crystal & symmetry & theory & formation energy from the elements [eV/atom] \\
\hline
monoclinic Au$_2$GaSi$_2$ & P2$_1$/m, monoclinic & DFT-r2SCAN & -0.07 \\
monoclinic Ca$_2$ZnO$_2$I$_2$ & C2/m, monoclinic & DFT-r2SCAN & -2.23 \\